DFT results

triclinic C16H10O2S (P-1)
functional: r²SCAN+rVV10
theoretical minimum direct band gap: 1.67 eV

monoclinic C12H12CoN10O2 (P21/c)
functional: HSE06
theoretical minimum direct band gap: 3.86 eV